Computed values

Crystal & Space group & Case & Functional & Remark & Result \\
\hline
weberite-type TaLa3O7 & Cmcm & O vacancy defect, 16h site at (0.12, 0.32, 0.53), under the most favorable growth conditions for the defect & r2SCAN with HSE06 band edges & further charges may be stable; By its imaginary polar vibration the perfect crystal would distort at 0 K, and these numbers are for the undistorted form & formation energy at the VBM for charge state +2 -6.83 eV; formation energy at the VBM for charge state +1 -2.70 eV; formation energy at the VBM for charge state 0 1.73 eV; formation energy at the VBM for charge state -1 6.09 eV \\
IrPdSrO6 & P-31c & - & r2SCAN meta-GGA & - & ⟨μ_spin(Ir)⟩ including induced moments 3 μB \\
Zn2AgCaF8 & I-4m2 & - & r2SCAN meta-GGA & - & principal component of the electric field gradient at the silver site -28.1 ×10²¹ V/m²; asymmetry parameter of the electric field gradient at Ag 0.00; principal component of the electric field gradient at the calcium site 4.39 ×10²¹ V/m²; asymmetry parameter of the electric field gradient at Ca 0.00; magnitude of the Ca quadrupole coupling constant 4.33 MHz; highest zero-field quadrupole resonance frequency of the Ca nuclei 0.928 MHz \\
NpMg3Li2S6 & C2/m & - & r2SCAN meta-GGA & - & electron band mass 9.50 m₀ \\
GaCa2Si3 & Imm2 & - & isotropic Eliashberg theory in PBEsol & - & isotropic Migdal–Eliashberg critical temperature 1.7 K \\
3R-AlCuO2(01-12) surface & - & outermost layer O, subsurface CuAl, from the bulk band edges & r2SCAN meta-GGA & - & E_vac − E_CBM 2.8 eV \\
ZnPd2Sr4 & Cm & - & r2SCAN meta-GGA & - & mean net atomic charge of Sr from Bader analysis 1.18 e; mean net atomic charge of Pd from Bader analysis -1.72 e; mean net atomic charge of Zn from Bader analysis -1.29 e \\
Zr3S3Se2Te & Cm & (001) biaxial strain, ε = -3% & rev-vdW-DF2 & - & cell volume per atom 24 Å^3/atom \\